Calculated properties

1. tetragonal Ta2V2NbCr7Mo4 (I-42m): SevenNet-l3i5 (machine-learned potential) (remark: without LO-TO splitting) highest zone-center phonon 283 cm-1
2. gamma-MoC (P-6m2), ε_biax = +3% in the (10-10) plane, all other strains zero: PBEsol (remark: without LO-TO splitting) highest zone-center phonon 552 cm-1
3. monoclinic Cd2Si2PSbAs2 (C2), +2% [010] uniaxial strain: PBEsol (remark: without LO-TO splitting) highest zone-center phonon 445 cm-1
4. tetragonal Mg4Zn3In (P4/mmm): PBEsol (remark: without LO-TO splitting) highest zone-center phonon 270 cm-1